DFT results

Crystal; Symmetry; Functional; Result
MgMnHF3; Cc; r2SCAN+U; conventional cell volume (24 atoms) 274.3 Å³
Ti2PtNiAl2; P-6m2; PET-OMat-S (machine-learned potential); unit cell volume (6 atoms) 88.61 Å³
LiRuCl6; P-1; r2SCAN; unit cell volume (Z = 1) 179.4 Å³
Cd3HgZn2Te6; Cm; optPBE-vdW; "cell volume 825.0 Å³; number of formula units Z 2"
TiCoGa2; Cmcm; r2SCAN; "unit-cell volume 222.8 Å³; number of formula units Z 4"
Sn7S2Se2Te3; C2/m; PBEsol; "volume of the unit cell 770.1 Å³; number of formula units Z 2"
Pb2O3; P21/c; r2SCANh; cell volume V (20 atoms) 309.6 Å³
Cu2Be2O5; P1; r2SCAN; cell volume V (72 atoms) 668.2 Å³
LiBrO3·H2O; P1; rev-vdW-DF2; "unit-cell volume 93.76 Å³; number of formula units Z 1; volume per atom 11.72 Å³"
Ca2AuO2Cl; R-3m; rSCAN; "unit cell volume (hexagonal axes) 339.3 Å³; number of atoms in the cell 18; volume per atom 18.85 Å³"
Zr2PtPdAl2; P-6m2; r2SCAN; "unit cell volume 103.3 Å³; number of atoms in the cell 6; volume per atom 17.22 Å³"
Hf2SSe3; P3m1; PET-OMat-S+D3(BJ) (machine-learned potential); "cell volume V 283.2 Å³; number of formula units Z 2"
MgCd2As2; P-3m1; WC; "unit cell volume 110.3 Å³; number of formula units Z 1; volume per atom 22.06 Å³"
zinc-blende TaN; F-43m; r2SCAN; "cell volume V 106.5 Å³; number of atoms in the cell 8"
A-type lutetium sesquioxide; P-3m1; optB88-vdW; "volume of the unit cell (Z = 1) 64.98 Å³; volume per atom 13.00 Å³"
HfV2N; P4/nmm; r2SCAN; "cell volume V 101.9 Å³; number of atoms in the cell 8; volume per atom 12.74 Å³"
Cs2RbI3; P-3m1; PBE; "unit cell volume 294.0 Å³; number of atoms in the cell 6"
Ca6SnGeO2; Pmma; SevenNet-l3i5+D3(BJ) (machine-learned potential); "cell volume 425.2 Å³; number of atoms in the cell 20"
Au2CuAl; P4/mmm; PBEsol; "unit cell volume 59.77 Å³; number of formula units Z 1"
Zr25Pd27Sn26; R3; r2SCAN; "cell volume (hexagonal axes) 5005 Å³; number of atoms in the cell 234"
BeZn3Se2Te2; Pmm2; PBEsol; "unit cell volume 188.6 Å³; number of atoms in the cell 8"
Cs2AcBr5; Cmcm; r2SCAN+rVV10; "volume of the unit cell (Z = 4) 1335 Å³; volume per atom 41.72 Å³"
K2SO4; Pnma; HSE06+D3; "conventional cell volume 417.5 Å³; number of atoms in the cell 28"
Ta3Ti2C5; C2/m; PBEsol; "unit-cell volume 211.7 Å³; number of atoms in the cell 20"
HfGe2Si3N8; Pm; r2SCAN; "volume of the conventional unit cell 167.6 Å³; number of atoms in the cell 14"
Nb2MnPd9; P4/mmm; PET-OMat-S (machine-learned potential); "cell volume V 186.5 Å³; number of atoms in the cell 12"
SiTe3S; Cm; rev-vdW-DF2; "unit cell volume 557.7 Å³; number of formula units Z 4; volume per atom 27.88 Å³"
TaWMo; Fmm2; PBE; "cell volume (12 atoms) 199.6 Å³; volume per atom 16.63 Å³"
KYMg2S4; R-3m; HSE06; "volume of the unit cell (hexagonal axes) 588.7 Å³; number of atoms in the cell 24"
MgMoCu2; P4/mmm; LDA; "volume of the conventional unit cell 53.72 Å³; number of formula units Z 1"
HfZr5RuS; P1; PBEsol; "unit-cell volume 161.7 Å³; number of formula units Z 1"
EuNpO4; C2/c; r2SCAN+U; "conventional cell volume 321.8 Å³; number of atoms in the cell 24; volume per atom 13.41 Å³"